With HSE06 hybrid DFT, we obtain for stannite copper zinc germanium sulfide a unit cell volume (16 atoms) of 302.3 Å³.